r²SCAN gives ZnGeP₂O₈ (C2/m, No. 12) a phonon free energy at 50 K of 94 meV atom⁻¹, a phonon free energy at 100 K of 93 meV atom⁻¹, a phonon free energy at 200 K of 86 meV atom⁻¹, a phonon free energy at 298 K of 74 meV atom⁻¹, a phonon free energy at 600 K of 5 meV atom⁻¹ and a phonon free energy at 1000 K of -138 meV atom⁻¹.
r²SCAN gives HoVO4 (I41/a) a phonon free energy at 50 K of 72 meV atom⁻¹, a phonon free energy at 100 K of 70 meV atom⁻¹, a phonon free energy at 200 K of 62 meV atom⁻¹, a phonon free energy at 298 K of 46 meV atom⁻¹, a phonon free energy at 600 K of -38 meV atom⁻¹ and a phonon free energy at 1000 K of -204 meV atom⁻¹.
r²SCAN gives Ruddlesden–Popper Zr₂Ba₃O₇ a phonon free energy at 50 K of 49 meV atom⁻¹, a phonon free energy at 100 K of 46 meV atom⁻¹, a phonon free energy at 200 K of 31 meV atom⁻¹, a phonon free energy at 298 K of 8 meV atom⁻¹, a phonon free energy at 600 K of -104 meV atom⁻¹ and a phonon free energy at 1000 K of -309 meV atom⁻¹.
r²SCAN predicts that quartz-type BAsO₄ has a phonon free energy at 50 K of 102 meV atom⁻¹, a phonon free energy at 100 K of 101 meV atom⁻¹, a phonon free energy at 200 K of 96 meV atom⁻¹, a phonon free energy at 298 K of 85 meV atom⁻¹, a phonon free energy at 600 K of 22 meV atom⁻¹ and a phonon free energy at 1000 K of -110 meV atom⁻¹.
r²SCAN gives InLa₂SbO₇ (Imma, No. 74) a phonon free energy at 50 K of 59 meV atom⁻¹, a phonon free energy at 100 K of 58 meV atom⁻¹, a phonon free energy at 200 K of 47 meV atom⁻¹, a phonon free energy at 298 K of 29 meV atom⁻¹, a phonon free energy at 600 K of -65 meV atom⁻¹ and a phonon free energy at 1000 K of -245 meV atom⁻¹.
r2SCAN+U gives tephroite (Mn₂SiO₄) a phonon free energy at 50 K of 75 meV atom⁻¹, a phonon free energy at 100 K of 73 meV atom⁻¹, a phonon free energy at 200 K of 65 meV atom⁻¹, a phonon free energy at 298 K of 49 meV atom⁻¹, a phonon free energy at 600 K of -32 meV atom⁻¹ and a phonon free energy at 1000 K of -195 meV atom⁻¹.
r2SCAN+rVV10 gives Rb₂PoSe₄ (C2/m, No. 12) a phonon free energy at 50 K of 17 meV atom⁻¹, a phonon free energy at 100 K of 9 meV atom⁻¹, a phonon free energy at 200 K of -23 meV atom⁻¹, a phonon free energy at 298 K of -66 meV atom⁻¹, a phonon free energy at 600 K of -243 meV atom⁻¹ and a phonon free energy at 1000 K of -538 meV atom⁻¹.
r2SCAN+U gives MoVSc₂O₆ (R3, No. 146) a phonon free energy at 50 K of 68 meV atom⁻¹, a phonon free energy at 100 K of 67 meV atom⁻¹, a phonon free energy at 200 K of 61 meV atom⁻¹, a phonon free energy at 298 K of 47 meV atom⁻¹, a phonon free energy at 600 K of -30 meV atom⁻¹ and a phonon free energy at 1000 K of -188 meV atom⁻¹.